vdW-DF-cx run on NbTe4Ti4 (I4/m) finished: cell volume = 377.5 Å³, number of atoms in the cell = 18, volume per atom = 20.97 Å³
r2SCAN meta-GGA run on CuSb2As (P4mm) finished: cell volume (Z = 1) = 88.72 Å³
SevenNet-l3i5 (machine-learned potential) run on GePd2Si (P4/mmm) (remark: doubtful: it relaxed to a cell whose proportions differ from the given one's by over 8%) finished: cell volume (4 atoms) = 61.01 Å³
vdW-DF3-opt1 run on Cs3Au2Cl (Immm) finished: cell volume = 512.6 Å³, number of formula units Z = 2
PET-OMAD-S (machine-learned potential) run on Al3TaTi2 (Cmmm) finished: cell volume (12 atoms) = 190.7 Å³, volume per atom = 15.90 Å³
DFT (PBE) run on Ga4P3Sb (R3m) finished: cell volume (hexagonal axes) = 561.4 Å³, number of formula units Z = 3
DFT (PBE) run on tetragonal perovskite BaO3Ti finished: cell volume (5 atoms) = 66.83 Å³, volume per atom = 13.37 Å³
r2SCAN meta-GGA run on Zr5AgSn3 (P63/mcm) finished: cell volume = 391.7 Å³, number of formula units Z = 2, volume per atom = 21.76 Å³
MACE-MPA-0 (machine-learned potential) run on Ba2BiNb2O9Sc (Cmmm) finished: cell volume = 430.4 Å³, number of atoms in the cell = 30
r2SCAN meta-GGA run on Bi9La2O2PbSe7 (Cm) finished: cell volume = 1252 Å³, number of formula units Z = 2
rev-vdW-DF2 run on MnPSe3 (C2/m) finished: cell volume (20 atoms) = 464.3 Å³, volume per atom = 23.21 Å³
r2SCAN meta-GGA run on F6GdRb2 (P-62m) finished: cell volume = 151.0 Å³, number of formula units Z = 1
GFN1-xTB (tight binding) run on Ge7Sn3 (Cm) finished: cell volume (20 atoms) = 530.7 Å³
DFT (PBE) run on F6Na2NiPd (I4/m) finished: cell volume (20 atoms) = 265.4 Å³
PBE0-1/3 run on BaB2ZrS3O3 (P1) finished: cell volume (10 atoms) = 177.8 Å³
SCAN run on AgO3V (R-3) finished: cell volume (hexagonal axes, 30 atoms) = 353.7 Å³
PET-OMat-S+D3(BJ) (machine-learned potential) run on In2Sb2Te3SSe2 (Pm) finished: cell volume = 300.2 Å³, number of atoms in the cell = 10
r2SCAN meta-GGA run on Ge2Pd2Sr (I4/mmm) finished: cell volume = 199.4 Å³, number of atoms in the cell = 10, volume per atom = 19.94 Å³
HSEsol run on K3SbSe4 (R3c) finished: cell volume (hexagonal axes) = 1520 Å³, number of atoms in the cell = 48
WC run on MgY2Zn (Fm-3m) finished: cell volume = 378.4 Å³, number of formula units Z = 4
r2SCAN meta-GGA run on Ag2CdGeSe4 (I-4) finished: cell volume = 423.7 Å³, number of formula units Z = 2, volume per atom = 26.48 Å³
r²SCAN+rVV10 run on BaFe2Cl8 (I-4) finished: cell volume (Z = 2) = 634.9 Å³
MACE-MPA-0 (machine-learned potential) run on FeMnNiPt (Pmm2) finished: cell volume (4 atoms) = 52.75 Å³
rev-vdW-DF2 run on FeNi2Br6 (C2/m) finished: cell volume (Z = 2) = 425.5 Å³